First-principles data

Calculations on Cs3Ho2TmTe6 (space group C2/m) with r²SCAN+rVV10 yield a hole effective mass along b of 0.37 m0, a hole mass along the a-axis of 0.37 m0 and a m_h* (⊥ ab plane) of 2.8 m0.
Calculations on SrCu(HF2)F4 (space group P-1) with r²SCAN yield a hole effective mass m_h* at 7° from [010] of 5.5 m0, a hole mass 8° off the a-axis of 8.0 m0 and a hole mass 3° off the ab-plane normal of 43 m0.
Calculations on MgVO3 (space group Cmcm) with r²SCAN+U yield a hole effective mass along the c axis of 17 m0.
Calculations on Sr2LaPuO6 (space group P21/c) with r²SCAN yield a hole effective mass along the c axis of 4.4 m0 and a hole effective mass along b of 8.3 m0.
Calculations on C4H2KN3O (space group P21/c) with r²SCAN+rVV10 yield a hole effective mass along b of 17 m0 and a hole mass 29° off the a-axis of 47 m0.
Calculations on IrSb2 (space group P21/c) with r²SCAN yield a hole eff. mass (11° from [10−1]) of 0.18 m0, a hole effective mass along b of 0.34 m0 and a hole eff. mass (12° from [101]) of 0.88 m0.
Calculations on Fe2SnBr8 (space group C2/m) with r²SCAN+U+rVV10 yield a hole mass 18° off the a-axis of 1.1 m0, a hole mass 18° off the ab-plane normal of 4.5 m0 and a hole effective mass along b of 5.3 m0.
With r²SCAN, we obtain for Hf2ON2 (space group P1) a hole eff. mass (3° from [101]) of 1.4 m0, an effective mass of holes at 6° to the ac-plane normal of 4.6 m0 and a hole eff. mass (5° from [10−1]) of 8.0 m0.
With r²SCAN+rVV10, we obtain for C15H10AgN5O4 (space group P21) a hole mass along the a-axis of 2.1 m0.
Calculations on Sr4CrTaO8 (space group Cmmm) with r²SCAN+U yield a hole effective mass along b of 5.0 m0, a hole mass along the a-axis of 9.4 m0 and a hole effective mass along the c axis of 34 m0.
Calculations on Sr2WO5 (space group Pnma) with r²SCAN yield a hole effective mass along b of 2.5 m0, a hole mass along the a-axis of 4.0 m0 and a hole effective mass along the c axis of 12 m0.
With r²SCAN+rVV10, we obtain for Na2AgOsCl8 (space group P2/m) a hole effective mass along [101] of 1.1 m0, a hole effective mass along b of 1.4 m0 and a hole eff. mass (3° from [10−1]) of 40 m0.